compound & space group & functional & result & measured \\
\hline
monoclinic HfPuRb$_2$Te$_4$ & P2/m & r2SCAN+rVV10 & E_above_hull 33 meV/atom; energy of cohesion 4.00 eV atom⁻¹; electronic DOS g(E$_F$) 0.49 per eV per atom; bare Sommerfeld coefficient 9.20 mJ/(mol K²); crystallographic density D$_x$ 6.47 g/cm³; formation energy with SOC -1.219 eV atom⁻¹ & - \\
trigonal Cu$_8$La$_3$Zn & P3m1 & r2SCAN meta-GGA & E_above_hull 97 meV/atom; energy of cohesion 3.80 eV atom⁻¹; electronic DOS g(E$_F$) 0.60 per eV per atom; bare Sommerfeld coefficient 16.8 mJ/(mol K²); crystallographic density D$_x$ 8.00 g/cm³ & - \\
tetragonal Hf$_4$In$_3$V & P4/mmm & r2SCAN meta-GGA & E_above_hull 39 meV/atom; energy of cohesion 4.84 eV atom⁻¹; electronic DOS g(E$_F$) 0.75 per eV per atom; bare Sommerfeld coefficient 14.24 mJ/(mol K²); crystallographic density D$_x$ 11.07 g/cm³; formation energy with SOC -0.176 eV atom⁻¹ & - \\
tetragonal Ca$_4$S$_5$Sc & I4/mmm & r2SCAN meta-GGA & E_above_hull 49 meV/atom; energy of cohesion 5.06 eV atom⁻¹; electronic DOS g(E$_F$) 0.20 per eV per atom; bare Sommerfeld coefficient 4.7 mJ/(mol K²); crystallographic density D$_x$ 2.78 g/cm³ & - \\
triclinic C$_{18}$H$_{16}$BrS$_8$ & P$\bar{1}$ & r2SCAN+rVV10 & E_above_hull 186 meV/atom; energy of cohesion 4.64 eV atom⁻¹; electronic DOS g(E$_F$) 0.11 per eV per atom; bare Sommerfeld coefficient 11.6 mJ/(mol K²); crystallographic density D$_x$ 1.87 g/cm³ & - \\
SrMgZn10 & Pmmm & r2SCAN meta-GGA & E_above_hull 87 meV/atom; energy of cohesion 1.65 eV atom⁻¹; electronic DOS g(E$_F$) 0.27 per eV per atom; bare Sommerfeld coefficient 7.8 mJ/(mol K²); crystallographic density D$_x$ 6.20 g/cm³ & - \\
tetragonal Cu$_6$KP$_2$ & P4/mmm & r2SCAN meta-GGA & E_above_hull 21 meV/atom; energy of cohesion 3.63 eV atom⁻¹; electronic DOS g(E$_F$) 0.33 per eV per atom; bare Sommerfeld coefficient 7.11 mJ/(mol K²); crystallographic density D$_x$ 5.46 g/cm³ & - \\
Ba2CuAg & Pmc21 & r2SCAN meta-GGA & E_above_hull 42 meV/atom; energy of cohesion 2.82 eV atom⁻¹; electronic DOS g(E$_F$) 0.62 per eV per atom; bare Sommerfeld coefficient 5.84 mJ/(mol K²); crystallographic density D$_x$ 5.42 g/cm³ & - \\
tetragonal Al$_4$HfRh$_5$ & P4/mmm & r2SCAN meta-GGA & E_above_hull 27 meV/atom; energy of cohesion 5.90 eV atom⁻¹; electronic DOS g(E$_F$) 0.23 per eV per atom; bare Sommerfeld coefficient 5.5 mJ/(mol K²); crystallographic density D$_x$ 9.51 g/cm³; formation energy with SOC -1.108 eV atom⁻¹ & - \\
Fe3Si & P63/mmc & r2SCAN meta-GGA & E_above_hull 60 meV/atom; energy of cohesion 4.82 eV atom⁻¹; electronic DOS g(E$_F$) 0.56 per eV per atom; bare Sommerfeld coefficient 5.32 mJ/(mol K²); crystallographic density D$_x$ 7.09 g/cm³ & Fe3Si (cubic, Fm-3m): density = 7.23 g/cm³ \\
hexagonal Al$_3$Ca$_3$RhSi$_2$ & P$\bar{6}$2m & r2SCAN meta-GGA & E_above_hull 91 meV/atom; energy of cohesion 4.13 eV atom⁻¹; electronic DOS g(E$_F$) 0.68 per eV per atom; bare Sommerfeld coefficient 14.40 mJ/(mol K²); crystallographic density D$_x$ 3.35 g/cm³ & - \\
K4Ce3ThS8 & R-3m & r2SCAN+rVV10 & E_above_hull 19 meV/atom; energy of cohesion 5.07 eV atom⁻¹; electronic DOS g(E$_F$) 0.61 per eV per atom; bare Sommerfeld coefficient 22.9 mJ/(mol K²); crystallographic density D$_x$ 3.99 g/cm³; formation energy with SOC -2.090 eV atom⁻¹ & - \\
orthorhombic B$_4$HfSc & Immm & r2SCAN meta-GGA & E_above_hull 0.0 meV/atom; energy of cohesion 6.86 eV atom⁻¹; electronic DOS g(E$_F$) 0.18 per eV per atom; bare Sommerfeld coefficient 2.58 mJ/(mol K²); crystallographic density D$_x$ 7.43 g/cm³; formation energy with SOC -1.003 eV atom⁻¹ & - \\
monoclinic La$_4$SeSiTe$_2$ & P2/m & r2SCAN+rVV10 & E_above_hull 1 meV/atom; energy of cohesion 5.44 eV atom⁻¹; electronic DOS g(E$_F$) 0.44 per eV per atom; bare Sommerfeld coefficient 8.40 mJ/(mol K²); crystallographic density D$_x$ 6.03 g/cm³; formation energy with SOC -1.755 eV atom⁻¹ & - \\
CaGeBi & Cmcm & r2SCAN+rVV10 & E_above_hull 136 meV/atom; energy of cohesion 3.43 eV atom⁻¹; electronic DOS g(E$_F$) 0.36 per eV per atom; bare Sommerfeld coefficient 2.58 mJ/(mol K²); crystallographic density D$_x$ 6.62 g/cm³; formation energy with SOC -0.483 eV atom⁻¹ & - \\
orthorhombic Hf$_2$N$_3$Y & Immm & r2SCAN meta-GGA & E_above_hull 51 meV/atom; energy of cohesion 7.11 eV atom⁻¹; electronic DOS g(E$_F$) 0.24 per eV per atom; bare Sommerfeld coefficient 3.48 mJ/(mol K²); crystallographic density D$_x$ 10.87 g/cm³; formation energy with SOC -1.903 eV atom⁻¹ & - \\
hexagonal CdGaGd & P$\bar{6}$2m & r2SCAN meta-GGA & E_above_hull 0.0 meV/atom; energy of cohesion 3.21 eV atom⁻¹; electronic DOS g(E$_F$) 0.12 per eV per atom; bare Sommerfeld coefficient 0.84 mJ/(mol K²); crystallographic density D$_x$ 8.36 g/cm³ & - \\
cubic MgRh$_4$Se$_8$ & F$\bar{4}$3m & r2SCAN meta-GGA & E_above_hull 91 meV/atom; energy of cohesion 3.93 eV atom⁻¹; electronic DOS g(E$_F$) 1.04 per eV per atom; bare Sommerfeld coefficient 32.0 mJ/(mol K²); crystallographic density D$_x$ 6.14 g/cm³ & - \\
monoclinic Cu$_2$Pd$_8$Rh & C2/m & r2SCAN meta-GGA & E_above_hull 36 meV/atom; energy of cohesion 4.19 eV atom⁻¹; electronic DOS g(E$_F$) 1.11 per eV per atom; bare Sommerfeld coefficient 28.7 mJ/(mol K²); crystallographic density D$_x$ 11.42 g/cm³ & - \\
orthorhombic Ca$_3$Rh$_2$Zn$_3$ & Cmcm & r2SCAN meta-GGA & E_above_hull 14 meV/atom; energy of cohesion 3.14 eV atom⁻¹; electronic DOS g(E$_F$) 0.45 per eV per atom; bare Sommerfeld coefficient 8.48 mJ/(mol K²); crystallographic density D$_x$ 5.15 g/cm³ & - \\
CuAu6Al & Cmmm & r2SCAN meta-GGA & E_above_hull 48 meV/atom; energy of cohesion 3.61 eV atom⁻¹; electronic DOS g(E$_F$) 0.27 per eV per atom; bare Sommerfeld coefficient 5.04 mJ/(mol K²); crystallographic density D$_x$ 15.97 g/cm³; formation energy with SOC -0.114 eV atom⁻¹ & - \\
tetragonal CoPtRh$_6$ & P4/mmm & r2SCAN meta-GGA & E_above_hull 34 meV/atom; energy of cohesion 5.38 eV atom⁻¹; electronic DOS g(E$_F$) 1.06 per eV per atom; bare Sommerfeld coefficient 20.00 mJ/(mol K²); crystallographic density D$_x$ 13.21 g/cm³; formation energy with SOC -0.004 eV atom⁻¹ & - \\
tetragonal FeGa$_2$Rh$_5$ & I4/mmm & r2SCAN meta-GGA & E_above_hull 77 meV/atom; energy of cohesion 5.07 eV atom⁻¹; electronic DOS g(E$_F$) 0.65 per eV per atom; bare Sommerfeld coefficient 12.16 mJ/(mol K²); crystallographic density D$_x$ 10.84 g/cm³ & - \\
monoclinic Ag$_4$Ga$_2$Zn$_5$ & C2/m & r2SCAN meta-GGA & E_above_hull 69 meV/atom; energy of cohesion 2.20 eV atom⁻¹; electronic DOS g(E$_F$) 0.24 per eV per atom; bare Sommerfeld coefficient 6.3 mJ/(mol K²); crystallographic density D$_x$ 8.33 g/cm³ & - \\
rhombohedral Cr$_8$Cu$_3$Se$_{16}$Zn & R3m & r2SCAN meta-GGA & E_above_hull 3 meV/atom; energy of cohesion 3.66 eV atom⁻¹; electronic DOS g(E$_F$) 0.36 per eV per atom; bare Sommerfeld coefficient 24.1 mJ/(mol K²); crystallographic density D$_x$ 5.69 g/cm³ & - \\
tetragonal AlIn$_2$Mg & P4mm & r2SCAN meta-GGA & E_above_hull 123 meV/atom; energy of cohesion 2.48 eV atom⁻¹; electronic DOS g(E$_F$) 0.40 per eV per atom; bare Sommerfeld coefficient 3.80 mJ/(mol K²); crystallographic density D$_x$ 5.23 g/cm³ & - \\
monoclinic Mn$_2$Te$_6$Tl$_2$V & C2/m & r2SCAN+rVV10 & E_above_hull 45 meV/atom; energy of cohesion 3.29 eV atom⁻¹; electronic DOS g(E$_F$) 0.46 per eV per atom; bare Sommerfeld coefficient 12.0 mJ/(mol K²); crystallographic density D$_x$ 6.83 g/cm³; formation energy with SOC -0.405 eV atom⁻¹ & - \\
monoclinic Al$_5$Hf$_4$Ni$_2$ & P2/m & r2SCAN meta-GGA & E_above_hull 136 meV/atom; energy of cohesion 5.25 eV atom⁻¹; electronic DOS g(E$_F$) 0.40 per eV per atom; bare Sommerfeld coefficient 10.4 mJ/(mol K²); crystallographic density D$_x$ 8.44 g/cm³; formation energy with SOC -0.464 eV atom⁻¹ & - \\
tetragonal Cu$_2$Mn$_3$O$_8$Se$_2$Sr$_4$ & I4/mmm & r2SCAN meta-GGA & E_above_hull 16 meV/atom; energy of cohesion 4.97 eV atom⁻¹; electronic DOS g(E$_F$) 0.20 per eV per atom; bare Sommerfeld coefficient 8.9 mJ/(mol K²); crystallographic density D$_x$ 5.77 g/cm³ & - \\
tetragonal Rb$_2$Te$_4$U & I4/mmm & r2SCAN+rVV10 & E_above_hull 156 meV/atom; energy of cohesion 3.43 eV atom⁻¹; electronic DOS g(E$_F$) 0.24 per eV per atom; bare Sommerfeld coefficient 3.99 mJ/(mol K²); crystallographic density D$_x$ 4.93 g/cm³; formation energy with SOC -0.933 eV atom⁻¹ & - \\
tetragonal Ba$_2$Pt$_4$Sn$_3$Sr & P$\bar{4}$m2 & r2SCAN meta-GGA & E_above_hull 94 meV/atom; energy of cohesion 4.68 eV atom⁻¹; electronic DOS g(E$_F$) 0.52 per eV per atom; bare Sommerfeld coefficient 12.4 mJ/(mol K²); crystallographic density D$_x$ 9.69 g/cm³; formation energy with SOC -0.803 eV atom⁻¹ & - \\
orthorhombic NiSn$_4$ & Fddd & r2SCAN meta-GGA & E_above_hull 105 meV/atom; energy of cohesion 3.52 eV atom⁻¹; electronic DOS g(E$_F$) 0.43 per eV per atom; bare Sommerfeld coefficient 5.10 mJ/(mol K²); crystallographic density D$_x$ 7.50 g/cm³; formation energy with SOC 0.024 eV atom⁻¹ & - \\